Calculated properties

* AlLaSr<sub>2</sub>O<sub>5</sub> (I4/mcm, tetragonal): r2SCAN cell volume (36 atoms) 501.8 Å³
* InZnSr<sub>4</sub> (P4/mmm, tetragonal): MACE-MPA-0 (machine-learned potential) unit cell volume 235.4 Å³, number of atoms in the cell 6
* Lu<sub>2</sub>OSeF<sub>2</sub> (R-3m, rhombohedral): r2SCAN unit cell volume (hexagonal axes) 530.9 Å³, number of formula units Z 6
* ZrNb2WS8 (P3m1): vdW-DF3-opt2 unit cell volume (12 atoms) 235.6 Å³, volume per atom 19.63 Å³
* InNiMg<sub>3</sub>La (Cmcm, orthorhombic): r2SCAN unit cell volume (Z = 4) 542.2 Å³
* PbSn<sub>2</sub>S<sub>2</sub>I<sub>2</sub> (C2/m, monoclinic): r2SCAN volume of the conventional unit cell (Z = 2) 501.4 Å³
* AlAg<sub>2</sub>MgLa (I-4m2, tetragonal): r2SCAN volume of the unit cell 226.7 Å³, number of formula units Z 2
* In2AlN2As (P3m1): PBEsol unit cell volume (6 atoms) 101.0 Å³
* SnTiSi<sub>2</sub>O<sub>8</sub> (P3, trigonal): PBE cell volume V (Z = 1) 234.3 Å³
* BiSbSeTe2 (R3m): MACE-MPA-0+D3(BJ) (machine-learned potential) cell volume (hexagonal axes) 462.9 Å³, number of formula units Z 3, volume per atom 30.86 Å³
* MgCaSe<sub>2</sub> (R3m, rhombohedral): r2SCAN unit cell volume (hexagonal axes, Z = 3) 280.7 Å³, volume per atom 23.39 Å³
* Ba2ZrTiO6 (Fm-3m): PBEsol volume of the conventional unit cell 542.8 Å³, number of formula units Z 4, volume per atom 13.57 Å³
* anatase HfO2 (I41/amd): PET-OMat-S (machine-learned potential) volume of the conventional unit cell (12 atoms) 169.7 Å³
* Ca2SeTe (R3m): r2SCAN cell volume V (hexagonal axes) 476.4 Å³, number of atoms in the cell 12
* MnK<sub>3</sub>Te<sub>4</sub>Br (I4/mcm, tetragonal): PBE unit-cell volume 1489 Å³, number of atoms in the cell 36
* GaCd<sub>5</sub>Li<sub>7</sub>Ge<sub>3</sub>O<sub>16</sub> (P1, triclinic): r2SCAN volume of the conventional unit cell 385.6 Å³, number of atoms in the cell 32